{"formula": "monoclinic Ra2NpO2(PO4)2", "sg": "#12", "xc": "r2SCAN shifted to the HSE06 gap", "refractive index nb at 589 nm": 1.71, "n (λ = 589 nm, E nearly ⊥ bc)": 1.72, "refractive index (589 nm, 3° from c)": 1.77}
{"formula": "orthorhombic MgZrRh", "sg": "#62", "xc": "r2SCAN+SOC", "DOS within ~0.4 eV of EF [states/eV per atom]": 0.592}
{"formula": "trigonal CaAg2S2", "sg": "#164", "xc": "DFT (r2SCAN)", "r.m.s. amplitude of thermal vibration of Ag along the c-axis at T = 298 K [Å]": 0.148, "rms thermal displacement of Ag atoms normal to the c axis at 298 K [Å]": 0.148, "r.m.s. amplitude of thermal vibration of Ca along the c-axis at T = 298 K [Å]": 0.105, "rms thermal displacement of Ca atoms normal to the c axis at 298 K [Å]": 0.100, "r.m.s. amplitude of thermal vibration of S along the c-axis at T = 298 K [Å]": 0.097, "rms thermal displacement of S atoms normal to the c axis at 298 K [Å]": 0.098}
{"formula": "monoclinic SrCoSbO5", "sg": "#15", "xc": "r2SCAN+U", "hole effective mass along [100] [m0]": 1.2, "hole effective mass along [010] [m0]": 5.3, "out-of-plane hole effective mass (⊥ ab) [m0]": 8.8}
{"formula": "tetragonal Ti3RuIr2", "sg": "#123", "xc": "DFT (r2SCAN)", "principal EFG component Vzz at the Ru site [×10²¹ V/m²]": 9.01, "(Vxx − Vyy)/Vzz at the Ru site": 0.00, "magnitude of the Ru quadrupole coupling constant [MHz]": 100, "position of the highest-frequency peak in the ruthenium NQR spectrum [MHz]": 30.1}
{"formula": "orthorhombic SrLaAgSeS2", "sg": "#63", "case": "p-type carriers", "xc": "r2SCAN + spin-orbit coupling", "thermoelectric power (TEP) at 900 K with doping of 1e+18 per cubic centimetre [μV K⁻¹]": 739, "thermoelectric power (TEP) at 900 K with doping of 1e+19 per cubic centimetre [μV K⁻¹]": 541, "thermoelectric power (TEP) at 900 K with doping of 1e+20 per cubic centimetre [μV K⁻¹]": 345, "thermoelectric power (TEP) at 900 K with doping of 1e+21 per cubic centimetre [μV K⁻¹]": 161}
{"formula": "monoclinic ZnB3O4(OH)3", "sg": "#14", "xc": "DFT (r2SCAN)", "occupation n_2p per O atom": 5.0, "centroid of the occupied O 2p PDOS (E_VBM = 0) [eV]": -3.43}
{"formula": "hexagonal TbMn6Ge6", "sg": "#191", "xc": "DFT (r2SCAN)", "remark": "4f moments left out", "log-log slope of magnetic moment versus volume": 1.03, "bulk modulus of elasticity [GPa]": 131}
{"formula": "monoclinic BiMnTeO6", "sg": "#14", "xc": "r2SCAN+U", "B/G": 2.02, "longitudinal elastic wave velocity (vl) [km/s]": 5.23, "S-wave velocity VS [km/s]": 2.86, "Debye velocity [km/s]": 3.18, "TD [K]": 402, "theoretical minimum κL [W/(m·K)]": 1.1}
{"formula": "rhombohedral MgB9N", "sg": "#166", "case": "Si replacing N, in the growth limit that most favours this defect", "xc": "r2SCAN with HSE06 band edges", "remark": "further charges may be stable", "energy of defect formation with the Fermi level at the gap centre [eV]": 4.04}
{"formula": "I-42d CdSnP2(100) on F-43m CuBr(100), fit 2", "xc": "r2SCAN+rVV10", "remark": "not checked against measurements", "valence band step from CuBr to CdSnP2 [eV]": -0.05, "conduction band step from CuBr to CdSnP2 [eV]": -0.09}
{"formula": "tetragonal Tl3PdF6", "sg": "#87", "xc": "DFT (r2SCAN)", "effective mass of conduction electrons within the a–b plane [m0]": 3.2, "conduction-band effective mass along c [m0]": 25}